Simulation summary

* LiNiVF6 in P4_2nm, tetragonal: DFT (r2SCAN) cell volume 193.5 Å³, number of formula units Z 2
* W4Nb7Mo in I4/mmm, tetragonal: SevenNet-l3i5 (machine-learned potential) unit cell volume 414.9 Å³, number of formula units Z 2, volume per atom 17.29 Å³
* MgSiS3 in R-3: DFT (r2SCAN) unit-cell volume (hexagonal axes, Z = 6) 535.0 Å³
* Sr2CdO3 in Immm: DFT (r2SCAN) unit cell volume (Z = 2) 189.4 Å³